Simulation summary

Calculations on rhombohedral Na$_{2}$SrSnCl$_{6}$ in #146 with HSE06 yield a lowest optical phonon at the zone centre (negative if imaginary) of 69.53 cm⁻¹.
Calculations on monoclinic Sr$_{5}$P$_{8}$ in #12 with ensemble Monte Carlo (on r2SCAN's valleys corrected by HSE06) yield an electron mobility along the field by Monte Carlo at 600 K of 14 cm²/(V s), a mean energy of electrons at 100 kV/cm and 600 K of 0.092 eV, a mean velocity of electrons over their first 50 nm at 100 kV/cm and 600 K of 0.13 10⁷ cm/s and a drift velocity of electrons at 100 kV/cm and 600 K of 0.13 10⁷ cm/s.
With r2SCAN, we obtain for orthorhombic Zr$_{5}$In$_{3}$ in #69 a mean Bader basin volume (Zr) of 19.7 Å³ and a mean Bader basin volume (In) of 26.8 Å³.
With optB86b-vdW, we obtain for tetragonal Sc$_{2}$Sb in #129 a density of states within about 0.2 eV of the Fermi level of 0.903 states/eV per atom.